First-principles data

Crystal; Symmetry; Theory; Result
POClF2; Pnma; HSE06+D3; unit cell volume (40 atoms) 733.6 Å³
Mg2CdZnTe4; #8; HSE06; "unit cell volume 527.1 Å³; number of atoms in the cell 16; volume per atom 32.95 Å³"
MgRuSi2O6; C2/m; MACE-MPA-0 (machine-learned potential); "unit cell volume 226.6 Å³; number of atoms in the cell 20"
MgHf6B8C3; #164; r2SCAN+rVV10; "unit cell volume 193.3 Å³; number of atoms in the cell 18"
Sr2PdAg; #225; GGA-PBEsol; "unit cell volume 420.7 Å³; number of atoms in the cell 16"
AgScTe2; #115; PET-OMAD-S (machine-learned potential); "unit cell volume 130.8 Å³; number of atoms in the cell 4"
NaCuMgTe2; #10; r2SCAN+rVV10; unit cell volume (10 atoms) 257.8 Å³
MnFeAu4Zn2; #123; MACE-MPA-0 (machine-learned potential); "unit cell volume (8 atoms) 128.5 Å³; volume per atom 16.07 Å³"
MoCr7; #139; r2SCAN+rVV10; "unit cell volume 189.3 Å³; number of atoms in the cell 16"
Co4Pt5Cu; #123; GGA-PBEsol; unit cell volume (10 atoms) 130.0 Å³
LaNiO3; Imma; PET-MAD-S 1.6 (machine-learned potential); "unit cell volume 221.7 Å³; number of atoms in the cell 20"
Sc3MnNi6Cu6; R3; r²SCAN; unit cell volume (hexagonal axes, Z = 3) 629.2 Å³